{"compound": "TaGe", "space_group": "Immm", "method": "r2SCAN", "DOS within ~0.2 eV of EF [states/eV per atom]": 0.207, "avg. Fermi velocity vF [10⁵ m/s]": 4.256, "shear modulus (VRH average) [GPa]": 82.08, "modulus of elasticity (Hill average) [GPa]": 212.4, "Poisson's ratio (Hill)": 0.294, "vL (polycrystal) [km/s]": 4.821}
{"compound": "Ir3Zn5", "space_group": "I4/mmm", "method": "r2SCAN", "ρλ product along the least favorable axis [×10⁻¹⁶ Ω m²]": 17.0}